Calculated properties

1. monoclinic La₂AlSiH₃ (space group Pm): DFT-PBEsol volume of the unit cell 107.9 Å³, number of atoms in the cell 7, volume per atom 15.42 Å³
2. monoclinic Mg₂NbPb (space group C2/m): r2SCAN+SOC cell volume (8 atoms) 162.1 Å³